Computed values

1. Ba2Sr(PO4)2 in R-3m: r2SCAN meta-GGA electron density-of-states effective mass 3.2 mₑ, effective density of states in the conduction band at 300 K 1.4e+20 cm⁻³, energy separation between the two lowest conduction bands 0.03 eV, hole effective mass mh* 3.0 mₑ, density of states effective mass of holes 5.0 mₑ, valence-band effective DOS at 300 K 2.8e+20 cm⁻³
2. Bi3In5S12 in C2/m: r2SCAN meta-GGA electron density-of-states effective mass 1.3 mₑ, effective density of states in the conduction band at 300 K 3.7e+19 cm⁻³, energy separation between the two lowest conduction bands 0.10 eV, hole effective mass mh* 2.8 mₑ, density of states effective mass of holes 3.0 mₑ, valence-band effective DOS at 300 K 1.3e+20 cm⁻³
3. beta-Na2S2 in P63/mmc: r2SCAN meta-GGA electron density-of-states effective mass 0.57 mₑ, effective density of states in the conduction band at 300 K 1.1e+19 cm⁻³, energy separation between the two lowest conduction bands 1.24 eV, hole effective mass mh* 2.2 mₑ, density of states effective mass of holes 4.5 mₑ, valence-band effective DOS at 300 K 2.4e+20 cm⁻³
4. K2NiTiS4 in C2/c: r2SCAN+rVV10 electron density-of-states effective mass 18 mₑ, effective density of states in the conduction band at 300 K 2e+21 cm⁻³, energy offset of the next same-spin conduction band 0.00 eV, hole effective mass mh* 10 mₑ, density of states effective mass of holes 10 mₑ, valence-band effective DOS at 300 K 8e+20 cm⁻³
5. RbTlS in Pnma: r2SCAN+rVV10 electron density-of-states effective mass 1.6 mₑ, effective density of states in the conduction band at 300 K 5e+19 cm⁻³, energy separation between the two lowest conduction bands 0.00 eV, hole effective mass mh* 2.0 mₑ, density of states effective mass of holes 4.3 mₑ, valence-band effective DOS at 300 K 2.2e+20 cm⁻³
6. Li2SrZrCl8 in P-1: r2SCAN+rVV10 electron density-of-states effective mass 4.5 mₑ, effective density of states in the conduction band at 300 K 2.4e+20 cm⁻³, energy separation between the two lowest conduction bands 0.13 eV, hole effective mass mh* 3.7 mₑ, density of states effective mass of holes 4.2 mₑ, valence-band effective DOS at 300 K 2.1e+20 cm⁻³
7. ZnB4O7 in Cmcm: r2SCAN meta-GGA electron density-of-states effective mass 0.69 mₑ, effective density of states in the conduction band at 300 K 1.4e+19 cm⁻³, energy separation between the two lowest conduction bands 0.40 eV, hole effective mass mh* 1.6 mₑ, density of states effective mass of holes 2.5 mₑ, valence-band effective DOS at 300 K 9.7e+19 cm⁻³
8. Y2Te3 in R-3: r2SCAN+rVV10 electron density-of-states effective mass 4.4 mₑ, effective density of states in the conduction band at 300 K 2.3e+20 cm⁻³, energy separation between the two lowest conduction bands 0.29 eV, hole effective mass mh* 0.44 mₑ, density of states effective mass of holes 0.78 mₑ, valence-band effective DOS at 300 K 1.7e+19 cm⁻³
9. SnBr4·5H2O in C2/c: r2SCAN+rVV10 electron density-of-states effective mass 0.75 mₑ, effective density of states in the conduction band at 300 K 1.6e+19 cm⁻³, energy separation between the two lowest conduction bands 0.52 eV, hole effective mass mh* 9.1 mₑ, density of states effective mass of holes 9.1 mₑ, valence-band effective DOS at 300 K 6.8e+20 cm⁻³
10. LiReO4 in P-1: r2SCAN meta-GGA electron density-of-states effective mass 13 mₑ, effective density of states in the conduction band at 300 K 1.2e+21 cm⁻³, energy separation between the two lowest conduction bands 0.00 eV, hole effective mass mh* 21 mₑ, density of states effective mass of holes 20 mₑ, valence-band effective DOS at 300 K 2.2e+21 cm⁻³
11. Rb2PtAuO4 in Amm2: r2SCAN meta-GGA electron density-of-states effective mass 13 mₑ, effective density of states in the conduction band at 300 K 1.2e+21 cm⁻³, energy offset of the next same-spin conduction band 0.00 eV, hole effective mass mh* 23 mₑ, density of states effective mass of holes 12 mₑ, valence-band effective DOS at 300 K 1e+21 cm⁻³
12. MoO3 in P63/m: r2SCAN meta-GGA electron density-of-states effective mass 11 mₑ, effective density of states in the conduction band at 300 K 9.7e+20 cm⁻³, energy separation between the two lowest conduction bands 0.00 eV, hole effective mass mh* 9.0 mₑ, density of states effective mass of holes 9.4 mₑ, valence-band effective DOS at 300 K 7.2e+20 cm⁻³
13. C6H5FN2O4 in Pc: r2SCAN+rVV10 electron density-of-states effective mass 12 mₑ, effective density of states in the conduction band at 300 K 1.1e+21 cm⁻³, energy separation between the two lowest conduction bands 0.02 eV, hole effective mass mh* 10 mₑ, density of states effective mass of holes 8.7 mₑ, valence-band effective DOS at 300 K 6.5e+20 cm⁻³
14. Ba7Zr(BO3)6 in R-3: r2SCAN meta-GGA electron density-of-states effective mass 2.8 mₑ, effective density of states in the conduction band at 300 K 1.2e+20 cm⁻³, energy separation between the two lowest conduction bands 0.03 eV, hole effective mass mh* 7.3 mₑ, density of states effective mass of holes 14 mₑ, valence-band effective DOS at 300 K 1.3e+21 cm⁻³
15. Cs2Sn3Sb2S10 in P21/c: r2SCAN+rVV10 electron density-of-states effective mass 3.4 mₑ, effective density of states in the conduction band at 300 K 1.6e+20 cm⁻³, energy separation between the two lowest conduction bands 0.00 eV, hole effective mass mh* 7.5 mₑ, density of states effective mass of holes 8.6 mₑ, valence-band effective DOS at 300 K 6.3e+20 cm⁻³
16. Li3TiF6 in C2/c: r2SCAN+U electron density-of-states effective mass 36 mₑ, effective density of states in the conduction band at 300 K 5.5e+21 cm⁻³, energy offset of the next same-spin conduction band 0.00 eV, exchange splitting between the conduction band minima of the two spin channels 0.68 eV, density of states effective mass of holes 26 mₑ, valence-band effective DOS at 300 K 3.4e+21 cm⁻³